Compound & Symmetry & Theory & Result \\
\hline
Pr2MoC2 & P42/mnm & r²SCAN & cell volume V 359.8 Å³; number of atoms in the cell 20 \\
MgCd2ZnTeSe3 & P1 & r²SCAN+D3(BJ) & cell volume V 220.8 Å³; number of formula units Z 1 \\
CaLaSiI$_3$ & P$\bar{3}$m1 & r²SCAN & cell volume 439.7 Å³; number of formula units Z 2 \\
Y$_6$SnSb$_2$Te$_3$ & C2/m & r²SCAN+rVV10 & unit cell volume (Z = 2) 707.5 Å³; volume per atom 29.48 Å³ \\
Hg$_2$CdZnS$_4$ & I$\bar{4}$2m & r²SCAN+rVV10 & cell volume V (16 atoms) 379.2 Å³ \\
Ba5LaS6 & C2/m & r²SCAN+rVV10 & unit cell volume (24 atoms) 743.5 Å³ \\
ZnPtF$_6$ & R$\bar{3}$ & PET-OMAD-S (machine-learned potential) & volume of the unit cell (hexagonal axes) 300.1 Å³; number of formula units Z 3 \\
ZnCu$_2$GeTeSe$_3$ & Cm & HSE06 & cell volume 374.3 Å³; number of atoms in the cell 16 \\